Rb2Na3InO4 (Pnnm) by HSE06+D3 => net moment per formula unit 0.00 μB
ZrPdSb (Pnma) by DFT-r2SCAN => net moment per formula unit 0.00 μB